First-principles data

ZrNi2Ga/AlGaN2(0001) interface by r2SCAN meta-GGA → interface energy per unit area 0.90 J/m2
PtGe2/CdSe(0001) interface by r2SCAN meta-GGA → interface energy per unit area 0.89 J/m2
ErAs/4H-SiC(0001) interface by r2SCAN meta-GGA → interface energy per unit area 2.07 J/m2
Cr3Si/InAs(100) interface by r2SCAN meta-GGA → interface energy per unit area 1.96 J/m2
TaV2/AlGaN2(0001) interface by r2SCAN meta-GGA → interface energy per unit area -0.24 J/m2
Ba/CdSe(000-1) interface by r2SCAN meta-GGA → interface energy per unit area -3.99 J/m2
Sm/In2AsP(001) interface by r2SCAN meta-GGA → interface energy per unit area -3.53 J/m2
RuGa on AlN(000-1) by r2SCAN meta-GGA → interface energy per unit area 2.23 J/m2
RuAl/Ga2AsSb(001) interface by r2SCAN meta-GGA → interface energy per unit area 0.99 J/m2
ZrMo2 on InAlAs2(110) by r2SCAN meta-GGA → interface energy per unit area 0.18 J/m2
Ti3Pt5/4H-SiC(000-1) interface by r2SCAN meta-GGA → interface energy per unit area 1.53 J/m2
CoSi on Ge(111) by r2SCAN meta-GGA → interface energy per unit area 1.55 J/m2
Tm/ZnSe(001) interface by r2SCAN meta-GGA → interface energy per unit area -2.98 J/m2
Dy/InAlP2(001) interface by r2SCAN meta-GGA → interface energy per unit area -2.91 J/m2
HfGa3/Si(100) interface by r2SCAN meta-GGA → interface energy per unit area 1.08 J/m2
Hf5Si3/Si(110) interface, with interfacial As by r2SCAN meta-GGA → interface energy per unit area 0.81 J/m2